First-principles data

| Compound | Space group | System | Theory | Result |
|---|---|---|---|---|
| Ta<sub>2</sub>C | P-31m, trigonal | - | r2SCAN meta-GGA | imaginary part of the interband dielectric function at 0.5 eV 54; imaginary part of the interband dielectric function at 0.75 eV 35; imaginary part of the interband dielectric function at 1 eV 26; imaginary part of the interband dielectric function at 1.25 eV 23; imaginary part of the interband dielectric function at 1.5 eV 22; imaginary part of the interband dielectric function at 2 eV 19 |
| TiIn<sub>2</sub> | Cmmm, orthorhombic | (100) surface, 8.5 Å slab | DFT-LDA | mean density of states in a window of roughly ±0.2 eV centred on E<sub>F</sub> 0.932 states/eV per atom |